SrScIO<sub>6</sub> (P312) (temperature: 300, mass of: Sc, mass: 118.7) was studied in Boltzmann equation in r²SCAN, with Sc's mass set to 118.7, where its off-diagonal share of the phonon thermal conductivity at 300 K from r2SCAN Boltzmann transport with one atomic species assigned a different mass equals 1.95 %, its r2SCAN BTE 4ph share of heat-carrying phonon scattering at T = 300 K with mass substitution on one element equals 5.5 %, its phonon mean free path at 50% cumulative lattice thermal conductivity at 300 K (BTE, r2SCAN, one element's mass changed) equals 38.5 nm, its a-axis lattice thermal conductivity κ<sub>lat</sub> at 300 K with mass substitution on one element (r2SCAN, phonon BTE) equals 6.61 W/mK, its κ<sub>l</sub>,b (300 K, BTE, r2SCAN, mass substitution on one element) equals 6.61 W/mK and its κ<sub>L</sub> along c at 300 K (r2SCAN BTE, mass of one atomic species changed) equals 3.90 W/mK. Within Boltzmann equation in r²SCAN+rVV10, with Hg's mass set to 112.4, MgHgSe2 (Pmn21) (temperature: 300, mass of: Hg, mass: 112.4) is found to have an off-diagonal share of the phonon thermal conductivity at 300 K from r2SCAN Boltzmann transport with one atomic species assigned a different mass of 13.05 %, a r2SCAN BTE 4ph share of heat-carrying phonon scattering at T = 300 K with mass substitution on one element of 35.8 %, a phonon mean free path at 50% cumulative lattice thermal conductivity at 300 K (BTE, r2SCAN, one element's mass changed) of 7.3 nm, an a-axis lattice thermal conductivity κ<sub>lat</sub> at 300 K with mass substitution on one element (r2SCAN, phonon BTE) of 1.27 W/mK, a κ<sub>l</sub>,b (300 K, BTE, r2SCAN, mass substitution on one element) of 0.65 W/mK and a κ<sub>L</sub> along c at 300 K (r2SCAN BTE, mass of one atomic species changed) of 0.88 W/mK. Within Boltzmann equation in r²SCAN+rVV10, with Se's mass set to 32.1, Mo<sub>2</sub>SeS<sub>3</sub> (P3m1) (temperature: 300, mass of: Se, mass: 32.1) is found to have an off-diagonal share of the phonon thermal conductivity at 300 K from r2SCAN Boltzmann transport with one atomic species assigned a different mass of 0.07 %, a r2SCAN BTE 4ph share of heat-carrying phonon scattering at T = 300 K with mass substitution on one element of 1.9 %, a phonon mean free path at 50% cumulative lattice thermal conductivity at 300 K (BTE, r2SCAN, one element's mass changed) of 154.0 nm, an a-axis lattice thermal conductivity κ<sub>lat</sub> at 300 K with mass substitution on one element (r2SCAN, phonon BTE) of 93.20 W/mK, a κ<sub>l</sub>,b (300 K, BTE, r2SCAN, mass substitution on one element) of 93.20 W/mK and a κ<sub>L</sub> along c at 300 K (r2SCAN BTE, mass of one atomic species changed) of 3.29 W/mK. Within Boltzmann equation in r²SCAN, with Hg's mass set to 24.3, HgBeTe2 (I-42d) (temperature: 300, grain: 20, mass of: Hg, mass: 24.3) is found to have an off-diagonal share of the phonon thermal conductivity at 300 K from r2SCAN Boltzmann transport with one atomic species assigned a different mass of 2.05 %, a r2SCAN BTE 4ph share of heat-carrying phonon scattering at T = 300 K with mass substitution on one element of 18.8 %, a phonon mean free path at 50% cumulative lattice thermal conductivity at 300 K (BTE, r2SCAN, one element's mass changed) of 69.6 nm, an a-axis lattice thermal conductivity κ<sub>lat</sub> at 300 K with mass substitution on one element (r2SCAN, phonon BTE) of 5.55 W/mK, a κ<sub>l</sub>,b (300 K, BTE, r2SCAN, mass substitution on one element) of 5.55 W/mK and a κ<sub>L</sub> along c at 300 K (r2SCAN BTE, mass of one atomic species changed) of 4.88 W/mK.